With r²SCAN, we obtain for NaTaMoO6 (R3) a largest coupling of a longitudinal thickness vibration of 54.2 %, a largest longitudinal piezoelectric stress coefficient of 6.84 C/m², a hydrostatic piezoelectric coefficient of 12.3 pC/N, a least principal strain coefficient in a field along the polar axis of 0.0 pC/N and a largest coupling of a shear thickness vibration of 92.9 %.

With r²SCAN, we obtain for VK3O4 (I-42m, #121) a largest coupling of a longitudinal thickness vibration of 8.3 %, a largest longitudinal piezoelectric strain coefficient of 25.5 pC/N, a largest longitudinal piezoelectric stress coefficient of 0.50 C/m², a largest transverse coefficient e31,f of a clamped film of 0.61 C/m², a largest longitudinal piezoelectric voltage coefficient of 356.5 mV m/N and a largest harvesting figure e31,f²/ε of 6.3 GPa.

With r²SCAN, we obtain for TiCaLi2O4 (I-42m, #121) a largest coupling of a longitudinal thickness vibration of 9.5 %, a largest longitudinal piezoelectric strain coefficient of 27.8 pC/N, a largest longitudinal piezoelectric stress coefficient of 1.10 C/m², a largest transverse coefficient e31,f of a clamped film of 2.53 C/m², a largest longitudinal piezoelectric voltage coefficient of 188.6 mV m/N and a largest harvesting figure e31,f²/ε of 51.9 GPa.

Calculations on ZnNa2GeS4 (I-4, #82) with r²SCAN yield a largest coupling of a longitudinal thickness vibration of 5.9 %, a largest longitudinal piezoelectric stress coefficient of 0.53 C/m², a largest transverse coefficient e31,f of a clamped film of 1.38 C/m², a largest harvesting figure e31,f²/ε of 19.2 GPa, a hydrostatic piezoelectric coefficient of 0.0 pC/N and a largest coupling of a shear thickness vibration of 34.4 %.

With r²SCAN, we obtain for InHS2 (Pmn2_1, #31) a largest coupling of a longitudinal thickness vibration of 8.4 %, a largest longitudinal piezoelectric strain coefficient of 17.0 pC/N, a largest longitudinal piezoelectric stress coefficient of 1.06 C/m², a largest longitudinal piezoelectric voltage coefficient of 95.4 mV m/N, a hydrostatic piezoelectric coefficient of 12.9 pC/N and a largest piezoelectric shear coefficient of 21.7 pC/N.

Calculations on KLi2NbS4 (I-42m) with r²SCAN yield a largest coupling of a longitudinal thickness vibration of 1.1 %, a largest longitudinal piezoelectric strain coefficient of 7.5 pC/N, a largest longitudinal piezoelectric stress coefficient of 0.19 C/m², a largest transverse coefficient e31,f of a clamped film of 0.33 C/m², a largest longitudinal piezoelectric voltage coefficient of 95.0 mV m/N and a largest harvesting figure e31,f²/ε of 1.2 GPa.

Calculations on PbB2O2F4 (P1, #1) with r²SCAN yield a largest coupling of a longitudinal thickness vibration of 10.1 %, a largest longitudinal piezoelectric strain coefficient of 25.0 pC/N, a largest longitudinal piezoelectric stress coefficient of 0.65 C/m², a largest transverse coefficient e31,f of a clamped film of 0.66 C/m², a largest longitudinal piezoelectric voltage coefficient of 237.3 mV m/N and a largest harvesting figure e31,f²/ε of 3.6 GPa.

With r²SCAN, we obtain for Li2MgCl4 (Pc) a largest coupling of a longitudinal thickness vibration of 11.5 %, a largest longitudinal piezoelectric strain coefficient of 20.2 pC/N, a largest longitudinal piezoelectric stress coefficient of 0.34 C/m², a largest transverse coefficient e31,f of a clamped film of 0.25 C/m², a largest longitudinal piezoelectric voltage coefficient of 423.0 mV m/N and a largest harvesting figure e31,f²/ε of 1.4 GPa.

Calculations on Ti2SrBaO6 (R3m, #160) with r²SCAN yield a largest coupling of a longitudinal thickness vibration of 44.5 %, a largest longitudinal piezoelectric strain coefficient of 168.1 pC/N, a largest longitudinal piezoelectric stress coefficient of 9.00 C/m², a largest transverse coefficient e31,f of a clamped film of 14.24 C/m², a largest longitudinal piezoelectric voltage coefficient of 75.6 mV m/N and a largest harvesting figure e31,f²/ε of 93.0 GPa.

With r²SCAN, we obtain for BeLiKH4 (P6_3, #173) a largest coupling of a longitudinal thickness vibration of 1.4 %, a largest longitudinal piezoelectric strain coefficient of 3.9 pC/N, a largest longitudinal piezoelectric stress coefficient of 0.19 C/m², a largest transverse coefficient e31,f of a clamped film of 0.04 C/m², a largest longitudinal piezoelectric voltage coefficient of 80.0 mV m/N and a largest harvesting figure e31,f²/ε of 0.0 GPa.

Calculations on CuLuS2 (P3m1, #156) with r²SCAN yield a largest coupling of a longitudinal thickness vibration of 0.9 %, a largest longitudinal piezoelectric strain coefficient of 4.3 pC/N, a largest longitudinal piezoelectric stress coefficient of 0.43 C/m², a largest transverse coefficient e31,f of a clamped film of 0.36 C/m², a largest longitudinal piezoelectric voltage coefficient of 32.9 mV m/N and a largest harvesting figure e31,f²/ε of 1.0 GPa.

With r²SCAN, we obtain for ordered Zr0.75Ti0.25O2 (P1, #1) a largest coupling of a longitudinal thickness vibration of 3.7 %, a largest longitudinal piezoelectric strain coefficient of 8.8 pC/N, a largest longitudinal piezoelectric stress coefficient of 1.60 C/m², a largest transverse coefficient e31,f of a clamped film of 1.61 C/m², a largest longitudinal piezoelectric voltage coefficient of 38.3 mV m/N and a largest harvesting figure e31,f²/ε of 11.4 GPa.

Calculations on Li3IBr2 (Cmc2_1, #36) with r²SCAN yield a largest coupling of a longitudinal thickness vibration of 4.9 %, a largest longitudinal piezoelectric strain coefficient of 15.8 pC/N, a largest longitudinal piezoelectric stress coefficient of 0.26 C/m², a largest longitudinal piezoelectric voltage coefficient of 308.4 mV m/N, a hydrostatic piezoelectric coefficient of 0.3 pC/N and a largest piezoelectric shear coefficient of 21.6 pC/N.

Calculations on BeLi2Cl4 (I-42m, #121) with r²SCAN yield a largest coupling of a longitudinal thickness vibration of 1.6 %, a largest longitudinal piezoelectric strain coefficient of 7.1 pC/N, a largest longitudinal piezoelectric stress coefficient of 0.15 C/m², a largest transverse coefficient e31,f of a clamped film of 0.16 C/m², a largest longitudinal piezoelectric voltage coefficient of 174.0 mV m/N and a largest harvesting figure e31,f²/ε of 0.6 GPa.

With r²SCAN, we obtain for YSbF6 (Pm, #6) a largest coupling of a longitudinal thickness vibration of 23.0 %, a largest longitudinal piezoelectric strain coefficient of 20.2 pC/N, a largest longitudinal piezoelectric stress coefficient of 1.95 C/m², a largest transverse coefficient e31,f of a clamped film of 1.86 C/m², a largest longitudinal piezoelectric voltage coefficient of 160.5 mV m/N and a largest harvesting figure e31,f²/ε of 14.7 GPa.

With r²SCAN, we obtain for MgLiSCl (Pmn2_1, #31) a largest coupling of a longitudinal thickness vibration of 7.9 %, a largest longitudinal piezoelectric strain coefficient of 15.1 pC/N, a largest longitudinal piezoelectric stress coefficient of 0.49 C/m², a largest transverse coefficient e31,f of a clamped film of 0.46 C/m², a largest longitudinal piezoelectric voltage coefficient of 245.0 mV m/N and a largest harvesting figure e31,f²/ε of 3.8 GPa.